Computed values

Q: What does PET-OMat-S (machine-learned potential) give for AlIn₃As₂Sb₂ (space group Amm2)?
A: The unit-cell volume (32 atoms) is 1000 Å³.

Task: estimate the PET-MAD-S 1.6 (machine-learned potential) result for AgScBaTe₃ (space group Cmcm).
Answer: unit-cell volume 739.8 Å³ and number of formula units Z 4

Q: What does SevenNet-l3i5 (machine-learned potential) give for CoMg₂Ca (space group Cmcm)?
A: The unit-cell volume (16 atoms) is 350.7 Å³ and the volume per atom is 21.92 Å³.

Task: estimate the r²SCAN result for Rh₄Sc₇Y₃ (space group C2/m).
Answer: unit-cell volume 624.4 Å³, number of atoms in the cell 28 and volume per atom 22.30 Å³

Task: estimate the r²SCAN result for TaHfGdO₆ (space group Pna2₁).
Answer: unit-cell volume 456.8 Å³ and number of atoms in the cell 36

Q: What does PBEsol give for rock-salt ZrC (space group Fm-3m)?
A: The unit-cell volume is 101.8 Å³ and the number of atoms in the cell is 8.

Task: estimate the r²SCAN result for Al₂Pd₃Ba (space group P6/mmm).
Answer: unit-cell volume (Z = 1) 116.0 Å³ and volume per atom 19.34 Å³

Task: estimate the PBEsol+D3(BJ) result for WU₂ (space group I4/mmm).
Answer: unit-cell volume 106.6 Å³ and number of atoms in the cell 6

Task: estimate the PBEsol result for RbGeBrI₂ (space group Cm).
Answer: unit-cell volume (10 atoms) 387.9 Å³

Task: estimate the rev-vdW-DF2 result for NbW2Mo (space group Fm-3m).
Answer: unit-cell volume 259.3 Å³ and number of atoms in the cell 16

Q: What does SevenNet-l3i5 (machine-learned potential) give for AlGa₃AsSb₃ (space group R3m)?
A: The unit-cell volume (hexagonal axes) is 675.5 Å³ and the number of atoms in the cell is 24.

Q: What does r²SCAN give for CuPdSrP₂ (space group I4̄m2)?
A: The unit-cell volume is 171.3 Å³ and the number of formula units Z is 2.

Q: What does r²SCAN give for Ga₃Ba₂Ge (space group Fmmm)?
A: The unit-cell volume is 1359 Å³, the number of atoms in the cell is 48 and the volume per atom is 28.32 Å³.

Task: estimate the HSEsol result for AgNb₃ (space group Pm3̄n).
Answer: unit-cell volume (Z = 2) 138.2 Å³

Task: estimate the HISS result for GaAlTiCd (space group Pmm2).
Answer: unit-cell volume 132.5 Å³, number of formula units Z 2 and volume per atom 16.56 Å³

Q: What does PBE give for cubic Laves phase Co₂Ti?
A: The unit-cell volume is 294.7 Å³, the number of atoms in the cell is 24 and the volume per atom is 12.28 Å³.

Task: estimate the PET-OMAD-S (machine-learned potential) result for Ti2InAlC (space group P4/mmm).
Answer: unit-cell volume 72.47 Å³, number of atoms in the cell 5 and volume per atom 14.49 Å³

Q: What does PET-OMat-S (machine-learned potential) give for CuAu₂ (space group P6₃/mmc)?
A: The unit-cell volume is 96.74 Å³ and the number of formula units Z is 2.

Q: What does rev-vdW-DF2 give for GeO (space group I4/m)?
A: The unit-cell volume (16 atoms) is 278.9 Å³.

Task: estimate the PBEsol result for Ce3FeIn (space group Pm-3m).
Answer: unit-cell volume (Z = 1) 124.9 Å³ and volume per atom 24.97 Å³

Q: What does r²SCAN give for ZrBi₂CaS₆ (space group C2/m)?
A: The unit-cell volume (20 atoms) is 536.8 Å³ and the volume per atom is 26.84 Å³.

Q: What does r²SCAN give for Cs3(HF2)2I (space group Amm2)?
A: The unit-cell volume is 486.6 Å³ and the number of formula units Z is 2.

Q: What does PBEsol give for PtCo₃Si₄ (space group R3)?
A: The unit-cell volume (hexagonal axes, Z = 3) is 275.3 Å³.

Task: estimate the r²SCAN+D3(BJ)-ATM result for Ta2V3N5 (space group P-6m2).
Answer: unit-cell volume 94.31 Å³ and number of formula units Z 1